tetragonal Sc2WMn6 in I41/amd, double counting: fixed, bands: r2scan, kelvin: 600
functional: r2SCAN+DMFT at 600 K with a fixed double counting
magnetic-ion contribution to the states at the poorer edge of the DMFT gap (0 if there is no gap or a wide band sets it): 0.00 %

orthorhombic BaMgCdSb2 in F222
functional: optB88-vdW
cell volume per atom: 31 Å3/atom